| crystal | space group | theory | remark | result | measured |
|---|---|---|---|---|---|
| LaScSi | P4/nmm | r2SCAN meta-GGA | - | number of 3p electrons per silicon atom in filled states 3.2; centre of gravity of the occupied Si 3p states with respect to the Fermi energy -2.18 eV | - |
| Al4(PO4)3(OH)3 | C2/c | r2SCAN meta-GGA | - | distance to the convex hull 0.0 meV atom⁻¹; cohesive energy of the solid 5.56 eV atom⁻¹; crystal density 3.09 g/cm³ | density 3.115 g/cm³ (trolleite, monoclinic, X-ray density) |
| a-Co0.49Fe0.4Hf0.11 | - | r2SCAN meta-GGA | a learned potential made the glass; this method failed its lab check | vibrational thermal conductivity κ_vib (300 K) 0.73 W/m·K | - |
| RbYSeTe | #160 | r2SCAN meta-GGA | - | average electron effective mass 0.53 m_e | - |